Computed values

With r2SCAN with HSE06 band edges, we obtain for Br_S in BiRhS (No. 198) (remark: further charges may be stable) a donor level (+/0) above E_v of 0.93 eV and a donor level (+/0) below E_c of 0.01 eV.

Calculations on cadmium(II) telluride (+1.5% shear strain between [001] and [110]) with PBEsol yield a strain energy of 0.476 meV atom⁻¹ and a shear stress of 0.298 GPa.

With r2SCAN, we obtain for Ni3Pd3Sn2 (No. 47) a bulk resistivity times mean free path along the axis where the product is largest of 45.8 ×10⁻¹⁶ Ω m².

With PBEsol, we obtain for V8Ga4BC3 (R3m) an atomic volume of 11.8 Å³/atom.

Calculations on ScCuGe (No. 186) with r2SCAN yield a Drude plasma frequency of 1.80 eV, an rms band velocity at the Fermi level of 4.07 ×10⁵ m/s, a product of electrical resistivity ρ and carrier mean free path λ of 70.4 ×10⁻¹⁶ Ω m², a lowest free-carrier plasma energy of 1.22 eV, a maximum plasma frequency of 2.03 eV and a ρ_0λ along the best axis of 57.3 ×10⁻¹⁶ Ω m².

With r2SCAN, we obtain for YTiGe (No. 139) a C_abs/V of a small sphere in water (400–700 nm) of 15 μm²/μm³ and a C_abs/V of a small sphere in water (700–1350 nm) of 5.5 μm²/μm³.

Calculations on YTiRuO6 (No. 33) with r2SCAN yield a largest atomic magnetic moment of 1.47 Bohr magnetons, a μ_0M of 0.00 T and an energy of the lowest non-ferromagnetic order relative to the ferromagnetic state of -60 meV per magnetic atom.

With r2SCAN, we obtain for RhCu3Al6 (No. 156) a shortest Cu–Al bond length of 2.43 angstrom and a shortest Rh–Al bond length of 2.45 angstrom.

With r2SCAN on a learned potential's paths, we obtain for O vacancy hopping in Sr2Ti7O16 (No. 148) (ion charge: -2, path: the easiest that leads in all three directions) an E_m (3D) of 2.93 eV.

Calculations on ScAg8Al4 (I4/mmm) with r2SCAN yield a 11 component of the elastic stiffness tensor in Voigt notation of 190 GPa, a 12 component of the elastic stiffness tensor in Voigt notation of 66.5 GPa, a 13 component of the elastic stiffness tensor in Voigt notation of 61.4 GPa, a 33 component of the elastic stiffness tensor in Voigt notation of 163 GPa, a 44 component of the elastic stiffness tensor in Voigt notation of 26.4 GPa and a 66 component of the elastic stiffness tensor in Voigt notation of 32.6 GPa.

Calculations on MgIn6Sn2 (P-3m1) with r2SCAN yield a DOS at E_F of 0.33 per eV per atom.

With r2SCAN, we obtain for CoAl12 (No. 204) a 11 component of the elastic stiffness tensor in Voigt notation of 167 GPa, a 12 component of the elastic stiffness tensor in Voigt notation of 60.2 GPa and a 44 component of the elastic stiffness tensor in Voigt notation of 50.7 GPa.